Simulation summary

r²SCAN predicts that PdSeF6 (R-3) has a net magnetic moment of 0.00 μB per formula unit.
r2SCAN+rVV10 gives Ti2CdC MAX phase a total spin moment of 0.00 μB/formula unit.
r²SCAN gives Rb4KCu3F12 (I4/mmm) a total magnetic moment of 0.00 μB per formula unit.
r2SCAN+rVV10 gives NaGaTeSe (I2_12_12_1) a total magnetic moment of 0.00 μB per formula unit.